With PET-OMat-S (machine-learned potential), we obtain for CrPt5 in P4/mmm, no. 123 a unit cell volume (Z = 1) of 89.62 Å³.
With r2SCAN, we obtain for Ga3Al10O17 in C2/m, no. 12 a unit cell volume of 629.4 Å³, a number of atoms in the cell of 60 and a volume per atom of 10.49 Å³.